At the HSE06 hybrid DFT level, ordered PbTe0.5Se0.5 [#166] shows an electron Fermi-surface complexity factor calculated with the HSE06 hybrid functional of 3.6, a smallest principal electron effective mass (HSE06) of 0.06 m_e, a HSE06 conduction-band effective mass in the heavy-mass direction of 0.07 m_e, a minimum vertical separation between the two lowest conduction bands near the CBM (HSE06) of 1.4 eV, an assured n-type complexity factor calculated with the HSE06 hybrid functional of 1.1 and an assured conduction-band density of states effective mass at the HSE06 level of 0.06 m_e.